Calculated properties

compound & symmetry & case & functional & result \\
\hline
ZnSiAsP & #9 & hole-type charge carriers & r2SCAN + SOC & S at carrier concentration 1e+18 cm⁻³ and T = 900 K 658 uV/K; S at carrier concentration 1e+19 cm⁻³ and T = 900 K 462 uV/K; S at carrier concentration 1e+20 cm⁻³ and T = 900 K 278 uV/K; S at carrier concentration 1e+21 cm⁻³ and T = 900 K 131 uV/K \\
CoIr & #123 & - & r2SCAN with spin-orbit coupling, self-consistent & magnetic anisotropy constant K (r²SCAN, self-consistent) 6.90 MJ/m³; magnetocrystalline anisotropy energy (MAE) per magnetic atom from self-consistent r²SCAN calculations 1.088 meV \\
CuAsTe & P-3m1 & - & PET-OMat-S (machine-learned potential) & Hill shear modulus 14.78 GPa; E_VRH 40.78 GPa; c11 76.52 GPa; c12 57.14 GPa; c13 36.45 GPa; c33 95.34 GPa \\
Sc6RhSb2 & #189 & - & r2SCAN meta-GGA & Fermi-level DOS projected onto Sc 3d orbitals (per eV per Sc atom) 0.68; Fermi-level DOS projected onto Rh 4d orbitals (per eV per Rh atom) 0.19; Fermi-level DOS projected onto Sb 5s orbitals (per eV per Sb atom) 0.009; Fermi-level DOS projected onto Sb 5p orbitals (per eV per Sb atom) 0.060 \\